Computed values

| formula | symmetry | system | method | result |
|---|---|---|---|---|
| Ni2CaSiP | I4mm, #107 | - | r2SCAN meta-GGA | average Ca Bader charge 1.37 e; average Ni Bader charge -0.25 e; average Si Bader charge 0.17 e; average P Bader charge -1.04 e |
| Ta2TiC2 | C2/c, #15 | - | r2SCAN meta-GGA | optical reflectivity R at 450 nm 45 %; optical reflectivity R at 550 nm 51 %; optical reflectivity R at 633 nm 50 %; optical reflectivity R at 650 nm 50 % |
| PbSn3O8 | Pm, #6 | +2% biaxial strain in the (001) plane, other dimensions held | HSE06 hybrid DFT | calculated lowest direct bandgap 1.773 eV; median optical transition energy 8.438 eV |
| Zn2Pd5La5 | C2/m, #12 | - | r2SCAN meta-GGA | free-carrier plasma energy without interband screening 2.83 eV; lowest bare plasma energy over all polarisations 2.22 eV; lowest plasmon energy 11.02 eV; LSPR quality factor −ε′/ε″ (λ = 633 nm) 0.32; solar energy absorption of an opaque layer 42 %; visible light transmittance of a 10 nm film 36 % |